DFT results

Task: estimate the MACE-MPA-0 (machine-learned potential) result for Au₇Si (space group #225).
Answer: isotropic aggregate V_P 2.892 km s⁻¹, polycrystalline transverse sound velocity 0.677 km s⁻¹ and Debye temperature Θ_D from the average sound velocity 88.10 K

Q: What does GGA-PBEsol give for Co₂AlSi (space group #123)?
A: The isotropic aggregate V_P is 7.477 km s⁻¹, the polycrystalline transverse sound velocity is 4.157 km s⁻¹ and the Debye temperature Θ_D from the average sound velocity is 624.0 K.

Task: estimate the GGA-PBEsol result for ZnCdHgS₃ (space group #9).
Answer: isotropic aggregate V_P 4.056 km s⁻¹, polycrystalline transverse sound velocity 1.925 km s⁻¹ and Debye temperature Θ_D from the average sound velocity 227.1 K

Q: What does PET-OMat-S (machine-learned potential) give for LuAuPd4 (space group F-43m)?
A: The isotropic aggregate V_P is 3.994 km s⁻¹, the polycrystalline transverse sound velocity is 1.969 km s⁻¹ and the Debye temperature Θ_D from the average sound velocity is 254.0 K.

Q: What does GGA-PBEsol give for Pb₃SiGe₈ (space group #1)?
A: The isotropic aggregate V_P is 3.812 km s⁻¹, the polycrystalline transverse sound velocity is 2.162 km s⁻¹ and the Debye temperature Θ_D from the average sound velocity is 239.9 K.

Task: estimate the GGA-PBEsol result for Na₂La₂SeS₃ (space group #8).
Answer: isotropic aggregate V_P 4.174 km s⁻¹, polycrystalline transverse sound velocity 2.400 km s⁻¹ and Debye temperature Θ_D from the average sound velocity 269.6 K

Task: estimate the GGA-PBEsol result for Sn₄As₃P (space group #221).
Answer: isotropic aggregate V_P 4.422 km s⁻¹, polycrystalline transverse sound velocity 2.482 km s⁻¹ and Debye temperature Θ_D from the average sound velocity 290.2 K

Task: estimate the PET-OMat-S (machine-learned potential) result for CoFeAs (space group #216) (remark: doubtful: the cell is unstable against strain in DFT).
Answer: isotropic aggregate V_P 5.160 km s⁻¹, polycrystalline transverse sound velocity 2.521 km s⁻¹ and Debye temperature Θ_D from the average sound velocity 355.3 K

Q: What does PET-OMat-S (machine-learned potential) give for OsPdSb (space group #216)?
A: The isotropic aggregate V_P is 4.328 km s⁻¹, the polycrystalline transverse sound velocity is 1.888 km s⁻¹ and the Debye temperature Θ_D from the average sound velocity is 237.7 K.

Task: estimate the PET-OMAD-S (machine-learned potential) result for BaSrAuBi (space group #216).
Answer: isotropic aggregate V_P 2.676 km s⁻¹, polycrystalline transverse sound velocity 1.435 km s⁻¹ and Debye temperature Θ_D from the average sound velocity 149.5 K

Task: estimate the GGA-PBEsol result for CoPtPd₂ (space group #119).
Answer: isotropic aggregate V_P 4.985 km s⁻¹, polycrystalline transverse sound velocity 2.553 km s⁻¹ and Debye temperature Θ_D from the average sound velocity 354.8 K

Q: What does rev-vdW-DF2 give for LiScAgAl (space group F-43m)?
A: The isotropic aggregate V_P is 5.474 km s⁻¹, the polycrystalline transverse sound velocity is 3.180 km s⁻¹ and the Debye temperature Θ_D from the average sound velocity is 409.1 K.